Ni3Bi2Se2 (space group R-3m); r2SCAN meta-GGA; electrons per atom (filled shells, Se 4p): 4.5; band centre from the Fermi level (filled shells, Se 4p): -4.70 eV
Pb2MgFeO6 (space group R3); r²SCAN+U; electrons per atom (filled shells, Pb 6s): 1.2; band centre from the Fermi level (filled shells, Pb 6s): -7.54 eV; electrons per atom (filled shells, Pb 6p): 0.9; band centre from the Fermi level (filled shells, Pb 6p): -4.40 eV; electrons per atom (filled shells, Fe 3d): 5.6; band centre from the Fermi level (filled shells, Fe 3d): -6.42 eV
BrHHgSe (space group Cm); r²SCAN+rVV10; electrons per atom (filled shells, Br 4p): 5.5; band centre from the valence band top (filled shells, Br 4p): -1.73 eV
C17H16O3 (space group Pc); r²SCAN+rVV10; electrons per atom (filled shells, C 2p): 2.8; band centre from the valence band top (filled shells, C 2p): -5.22 eV; electrons per atom (filled shells, H 1s): 0.7; band centre from the valence band top (filled shells, H 1s): -5.81 eV; electrons per atom (filled shells, O 2p): 4.3; band centre from the valence band top (filled shells, O 2p): -4.92 eV
AgO6PuSr2 (space group C2/m); r²SCAN+U; electrons per atom (filled shells, Ag 4d): 9.7; band centre from the valence band top (filled shells, Ag 4d): -2.25 eV; electrons per atom (filled shells, Pu 6d): 1.7; band centre from the valence band top (filled shells, Pu 6d): -4.31 eV; electrons per atom (filled shells, Pu 5f): 4.7; band centre from the valence band top (filled shells, Pu 5f): -2.70 eV
FeGaIrMn (space group F-43m); r2SCAN meta-GGA; electrons per atom (filled shells, Mn 3d): 5.6; band centre from the Fermi level (filled shells, Mn 3d): -2.77 eV; electrons per atom (filled shells, Fe 3d): 6.8; band centre from the Fermi level (filled shells, Fe 3d): -2.16 eV; electrons per atom (filled shells, Ir 5d): 8.1; band centre from the Fermi level (filled shells, Ir 5d): -3.38 eV
AgCdCsO2 (space group Cmme); r2SCAN meta-GGA; electrons per atom (filled shells, O 2p): 5.2; band centre from the valence band top (filled shells, O 2p): -2.14 eV
vacancy-ordered double perovskite Br6H8N2Te; r²SCAN+rVV10; electrons per atom (filled shells, Te 5p): 2.4; band centre from the valence band top (filled shells, Te 5p): -4.59 eV; electrons per atom (filled shells, Br 4p): 5.4; band centre from the valence band top (filled shells, Br 4p): -1.81 eV
Ba2SiZn5 (space group Cmcm); r2SCAN meta-GGA; electrons per atom (filled shells, Ba 5p): 6.0; band centre from the Fermi level (filled shells, Ba 5p): -13.43 eV; electrons per atom (filled shells, Zn 3d): 10; band centre from the Fermi level (filled shells, Zn 3d): -7.34 eV; electrons per atom (filled shells, Si 3p): 4.1; band centre from the Fermi level (filled shells, Si 3p): -1.73 eV
AuH4Rb5 (space group C2/m); r²SCAN+rVV10; electrons per atom (filled shells, Rb 4p): 6.0; band centre from the valence band top (filled shells, Rb 4p): -10.50 eV; electrons per atom (filled shells, Au 5d): 10; band centre from the valence band top (filled shells, Au 5d): -1.95 eV; electrons per atom (filled shells, H 1s): 1.6; band centre from the valence band top (filled shells, H 1s): -0.38 eV
La3Ga (space group P21/m); r2SCAN meta-GGA; electrons per atom (filled shells, La 5d): 2.3; band centre from the Fermi level (filled shells, La 5d): -1.18 eV; electrons per atom (filled shells, La 4f): 0.1; band centre from the Fermi level (filled shells, La 4f): -0.79 eV; electrons per atom (filled shells, Ga 4s): 1.2; band centre from the Fermi level (filled shells, Ga 4s): -5.84 eV
Au7In2Sb2Zn (space group I4/mmm); r2SCAN meta-GGA; electrons per atom (filled shells, In 5p): 2.0; band centre from the Fermi level (filled shells, In 5p): -3.20 eV; electrons per atom (filled shells, Sb 5s): 1.9; band centre from the Fermi level (filled shells, Sb 5s): -9.27 eV; electrons per atom (filled shells, Sb 5p): 3.3; band centre from the Fermi level (filled shells, Sb 5p): -3.46 eV
Cr2Zn2Al7 (space group C2/m); r2SCAN meta-GGA; electrons per atom (filled shells, Cr 3d): 5.5; band centre from the Fermi level (filled shells, Cr 3d): -1.97 eV; electrons per atom (filled shells, Zn 3d): 9.9; band centre from the Fermi level (filled shells, Zn 3d): -8.12 eV; electrons per atom (filled shells, Al 3p): 2.3; band centre from the Fermi level (filled shells, Al 3p): -4.18 eV
AsCuFLa (space group P4/nmm); r2SCAN meta-GGA; electrons per atom (filled shells, As 4s): 1.5; band centre from the Fermi level (filled shells, As 4s): -11.54 eV; electrons per atom (filled shells, As 4p): 4.0; band centre from the Fermi level (filled shells, As 4p): -3.43 eV; electrons per atom (filled shells, F 2p): 5.5; band centre from the Fermi level (filled shells, F 2p): -7.56 eV
Tl2ZrW3O12 (space group C2); r2SCAN meta-GGA; electrons per atom (filled shells, Tl 6s): 1.9; band centre from the valence band top (filled shells, Tl 6s): -2.44 eV; electrons per atom (filled shells, Tl 6p): 0.4; band centre from the valence band top (filled shells, Tl 6p): -2.17 eV; electrons per atom (filled shells, Zr 4d): 1.7; band centre from the valence band top (filled shells, Zr 4d): -2.92 eV
F2H5InN2 (space group P21/c); r²SCAN+rVV10; electrons per atom (filled shells, H 1s): 0.4; band centre from the valence band top (filled shells, H 1s): -5.62 eV; electrons per atom (filled shells, F 2p): 5.6; band centre from the valence band top (filled shells, F 2p): -2.44 eV